Calculated properties

Crystal; Symmetry; Method; Result
monoclinic O4 Pu1 Rb2 Y1; P2/m, No. 10; r²SCAN; VB1–VB2 splitting in the spin channel of the VBM 0.02 eV
LiVSeS; P63mc; r²SCAN; VB1–VB2 splitting in the spin channel of the VBM 0.00 eV
Cm2H4Te; R-3m; r²SCAN; VB1–VB2 splitting in the spin channel of the VBM 0.14 eV
LiGe2MoO6; C2/c; r²SCAN+U; VB1–VB2 splitting in the spin channel of the VBM 0.01 eV
cubic Fr2 I6 Pu1; Fm-3m, No. 225; r²SCAN+rVV10; VB1–VB2 splitting in the spin channel of the VBM 0.00 eV
triclinic C10H15Cl2CrO; P-1, No. 2; r²SCAN+rVV10; "VB1–VB2 splitting in the spin channel of the VBM 0.00 eV; energy spacing ΔE between the α- and β-spin valence-band tops 0.34 eV"
Na2Y2NpSe6; C2/m; r²SCAN+rVV10; VB1–VB2 splitting in the spin channel of the VBM 0.00 eV
tetragonal Ca1 F8 K2 Np1; I-4m2, No. 119; r²SCAN; "VB1–VB2 splitting in the spin channel of the VBM 0.00 eV; energy spacing ΔE between the α- and β-spin valence-band tops 2.52 eV"
monoclinic Li2 Pu1 Se6 Sn3; C2/m, No. 12; r²SCAN+rVV10; VB1–VB2 splitting in the spin channel of the VBM 0.12 eV
triclinic Ga2 Ni1 Se4; P1, No. 1; r²SCAN; VB1–VB2 splitting in the spin channel of the VBM 0.00 eV
Na3Mg2RuO6; C2/m; r²SCAN; VB1–VB2 splitting in the spin channel of the VBM 0.13 eV
monoclinic Co1 Mg2 N2; C2/m, No. 12; r²SCAN; VB1–VB2 splitting in the spin channel of the VBM 0.00 eV
triclinic Cs2 F12 K1 V3; P-1, No. 2; r²SCAN+U; VB1–VB2 splitting in the spin channel of the VBM 0.03 eV
orthorhombic Ba3 S5 V1; Pnma, No. 62; r²SCAN+rVV10; VB1–VB2 splitting in the spin channel of the VBM 0.05 eV
tetragonal Co1 F6 Mn1 Ni1; P4_2nm, No. 102; r²SCAN+U; VB1–VB2 splitting in the spin channel of the VBM 0.01 eV
monoclinic Pa1 Rb2 Sm2 Te6; C2/m, No. 12; r²SCAN+rVV10; "VB1–VB2 splitting in the spin channel of the VBM 1.02 eV; energy spacing ΔE between the α- and β-spin valence-band tops 0.91 eV"
orthorhombic B1 Fe3 O6; Pnma, No. 62; r²SCAN+U; VB1–VB2 splitting in the spin channel of the VBM 0.23 eV
CsTlNiF6; Imma; r²SCAN+U; VB1–VB2 splitting in the spin channel of the VBM 0.02 eV
triclinic Mg1 O4 V2; P-1, No. 2; r²SCAN+U; VB1–VB2 splitting in the spin channel of the VBM 0.13 eV
cubic Fe3 Mo1 O12 Sr4; Im-3m, No. 229; r²SCAN+U; VB1–VB2 splitting in the spin channel of the VBM 0.00 eV
orthorhombic Cu1 F6 Rb1 Zn1; Imma, No. 74; r²SCAN; VB1–VB2 splitting in the spin channel of the VBM 0.00 eV
monoclinic Ge1 Mn2 Na2 S6; C2/m, No. 12; r²SCAN; VB1–VB2 splitting in the spin channel of the VBM 0.00 eV
orthorhombic Gd1 Mn1 O3 Rb1; Cmcm, No. 63; r²SCAN+U; VB1–VB2 splitting in the spin channel of the VBM 0.00 eV
trigonal Ba1 Co1 O2; P3_121, No. 152; r²SCAN+U; VB1–VB2 splitting in the spin channel of the VBM 0.00 eV
rhombohedral As3 H4 Mn1 N1 S6; R3, No. 146; r²SCAN; VB1–VB2 splitting in the spin channel of the VBM 0.02 eV
CoAl2S4; Fd-3m; r²SCAN; VB1–VB2 splitting in the spin channel of the VBM 0.20 eV
tetragonal Co1 Cr1 Mg30 O32; P4/mmm, No. 123; r²SCAN+U; "VB1–VB2 splitting in the spin channel of the VBM 0.00 eV; energy spacing ΔE between the α- and β-spin valence-band tops 0.78 eV"
AgPtH2Cl8; C2/m; r²SCAN+rVV10; VB1–VB2 splitting in the spin channel of the VBM 0.15 eV
CsGdBeTe3; Cmcm; r²SCAN+rVV10; VB1–VB2 splitting in the spin channel of the VBM 0.02 eV
Ce(H2PO2)3·H2O; P-1; r²SCAN+rVV10; VB1–VB2 splitting in the spin channel of the VBM 0.00 eV
orthorhombic F6 Pd1 Tl1 Zn1; Imma, No. 74; r²SCAN; VB1–VB2 splitting in the spin channel of the VBM 1.11 eV
Sr2NpZrS6; P21/c; r²SCAN+rVV10; VB1–VB2 splitting in the spin channel of the VBM 0.00 eV